DFT results

Q: What does r2SCAN, at 300 K with vibrations give for Ni3ScSi2 (No. 12)?
A: The mean atomic volume at T = 300 K (r²SCAN, lattice vibrations included) is 13.14 Å³ per atom.

Task: estimate the r2SCAN, at 300 K with vibrations result for RhTiSi (No. 62).
Answer: mean atomic volume at T = 300 K (r²SCAN, lattice vibrations included) 14.46 Å³ per atom